r²SCAN+rVV10 gives Ca2Mn2Si2C (space group I4/mmm, tetragonal) an imaginary part of the dielectric constant due to interband transitions at 0.5 eV of 48, an imaginary part of the dielectric constant due to interband transitions at 0.75 eV of 39, an imaginary part of the dielectric constant due to interband transitions at 1 eV of 35, an imaginary part of the dielectric constant due to interband transitions at 1.25 eV of 24, an imaginary part of the dielectric constant due to interband transitions at 1.5 eV of 17 and an imaginary part of the dielectric constant due to interband transitions at 2 eV of 15.
DFT-r2SCAN gives CaYAg2 (space group P4/mmm, tetragonal) an imaginary part of the dielectric constant due to interband transitions at 3 eV of 4.6 and an imaginary part of the dielectric constant due to interband transitions at 5 eV of 4.1.
DFT-r2SCAN predicts that Y5Rh2Sn (space group I4/mcm, tetragonal) has an imaginary part of the dielectric constant due to interband transitions at 3 eV of 12 and an imaginary part of the dielectric constant due to interband transitions at 5 eV of 7.1.
r²SCAN+rVV10 predicts that AgScSnSe4 (space group Imma, orthorhombic) has an imaginary part of the dielectric constant due to interband transitions at 0.5 eV of 3.5, an imaginary part of the dielectric constant due to interband transitions at 0.75 eV of 2.9, an imaginary part of the dielectric constant due to interband transitions at 1 eV of 2.4, an imaginary part of the dielectric constant due to interband transitions at 1.25 eV of 2.6, an imaginary part of the dielectric constant due to interband transitions at 1.5 eV of 3.5 and an imaginary part of the dielectric constant due to interband transitions at 2 eV of 3.9.